DFT results

r²SCAN predicts that RbLiS in No. 129 has a total magnetic moment of 0.00 μB per formula unit.
PBEsol+SOC predicts that K2CoF2Br2 in C2/m has a total magnetic moment per formula unit of 3.00 μB.
r²SCAN predicts that ZrCoSi in No. 62 (remark: the magnetic order is undecided) has a net magnetic moment of 0.8 μB/formula unit.
PBEsol+SOC gives Cr₆ZnSi in No. 123 (remark: doubtful; another spin order may be lower) a magnetic moment of 5.81 μB/formula unit.
GGA-PBEsol predicts that A-site-ordered perovskite SrCu₃Ru₄O₁₂ has a magnetic moment of 0.00 μB/formula unit.
r²SCAN predicts that LaNiRuP₂ in No. 119 (remark: the magnetic order is undecided) has a total magnetic moment of 0.56 μB per formula unit.
r²SCAN gives VNi₆Al in No. 225 (remark: the magnetic order is undecided) a net magnetic moment per formula unit of 0.17 μB.
HSEsol predicts that KCu₁₅InGa₈Al₇Te₃₂ in No. 1 has a total spin moment of 0.00 μB/formula unit.